Computed values

Calculations on BiRh (space group Pnma, orthorhombic) with r2SCAN meta-GGA yield an ε″ (interband, 3 eV) of 17 and an ε″ (interband, 5 eV) of 10. Calculations on Ni2Li2Si (space group R-3m, rhombohedral) with r²SCAN+DMFT at 600 K with a fixed double counting, paramagnetic yield a paramagnetic DMFT band gap of 0.0 eV, a m*/m_DFT from DMFT of 1.16, a maximum instantaneous local moment along a single axis (DMFT) of 0.92 μ_B and a maximum persistent local magnetic moment along one axis in the paramagnetic state (DMFT) of 0.04 μ_B. Calculations on TmMn6Ga2Sn4 (space group P6/mmm) with r2SCAN meta-GGA yield a shear modulus G of 55 GPa and a Young's modulus of 130 GPa. Calculations on HgPbTl2I6 (space group P1, triclinic) with r²SCAN+rVV10 yield a Vzz at the Pb nucleus of 17.4 ×10²¹ V/m². Calculations on Ga2ZnTeO6 (space group C2/c, monoclinic) with r2SCAN meta-GGA yield a maximum polar LO phonon wavenumber of 787 cm⁻¹. Calculations on CB electrons in NiTaP (space group Pnma, orthorhombic) with r²SCAN + SOC (remark: The undoped crystal's own electrons and holes change the coefficient by 10 μV/K or more up to 10²⁰ per cm³ at 300 K, up to 10²¹ at 600 K and up to 10²¹ at 900 K, and the second set's often at heavier doping and lower temperature too. Those values, of which some even have their sign reversed, hang on the overlap, and on giving electrons and holes the same relaxation time. r2SCAN can close a real gap. HSE06 gives these bands no gap) yield a Seebeck coefficient at 900 K and a carrier concentration of 1e+18 cm⁻³ of 5 uV/K, a Seebeck coefficient at 900 K and a carrier concentration of 1e+19 cm⁻³ of 4 uV/K, a Seebeck coefficient at 900 K and a carrier concentration of 1e+20 cm⁻³ of 0 uV/K and a Seebeck coefficient at 900 K and a carrier concentration of 1e+21 cm⁻³ of -38 uV/K. With r2SCAN meta-GGA, we obtain for Ru3Sr4O10 (space group Cmce, orthorhombic) (remark: may be too low, without LO-TO splitting) a maximum phonon frequency of 681 cm⁻¹. With r²SCAN+rVV10, we obtain for PSe (space group P21/c, monoclinic) a theoretical Eg of 2.30 eV. With r²SCAN+rVV10, we obtain for In7AlP8 (space group F-43m) a mean on-site force constant Φii of In of 148 N/m, a mean on-site force constant Φii of Al of 150 N/m and a mean on-site force constant Φii of P of 172 N/m. Calculations on A15 Mo3Si (in the unit cell of Ti3Si) with r2SCAN meta-GGA yield an electronic DOS in a window of about ±0.2 eV centered on the Fermi energy of 0.504 states/eV per atom. Calculations on the (100) surface of BaSr2Pd2 (space group Cmc21) (6.7 Å film) with vdW-DF3-opt2 (remark: doubtful: it includes the strain energy of another functional's geometry) yield a surface formation energy of 0.68 J m⁻². With r2SCAN meta-GGA, we obtain for GaNaH3 (space group P21/c, monoclinic) an E_hull of 8 meV atom⁻¹, an atomization energy per atom of 2.36 eV/atom and a mass per unit volume of 2.24 g/cm3. Calculations on CB electrons in LiK2BO3 (space group C2, monoclinic) with r²SCAN + SOC yield a Seebeck coefficient at room temperature and a carrier concentration of 1e+18 cm⁻³ of -414 uV/K, a Seebeck coefficient at room temperature and a carrier concentration of 1e+19 cm⁻³ of -223 uV/K and a Seebeck coefficient at room temperature and a carrier concentration of 1e+20 cm⁻³ of -74 uV/K. With r²SCAN+DMFT at 600 K with a fixed double counting, paramagnetic, we obtain for ThNb2C2 (space group C2/c) a paramagnetic DMFT band gap of 0.0 eV, a m*/m_DFT from DMFT of 1.06, a Sommerfeld parameter γ per f.u. in dynamical mean-field theory (DMFT) of 5.3 mJ/(mol K²) and an instantaneous local moment (DFT+DMFT) of 1.683 μ_B. Calculations on Mo8WTa3 (space group Immm, orthorhombic) with r2SCAN meta-GGA yield a density of electronic states at εF of 0.44 per eV per atom. Calculations on HfNbGe (space group I4/mmm) with r2SCAN meta-GGA yield a ħω_p of 4.54 eV, a Fermi velocity vF (rms) of 5.62 ×10⁵ m/s, a product of resistivity and mean free path of 14.5 ×10⁻¹⁶ Ω m², a min. plasma freq. of 3.99 eV, a largest principal plasma frequency of 4.80 eV and a ρλ product along the best axis of 13.5 ×10⁻¹⁶ Ω m².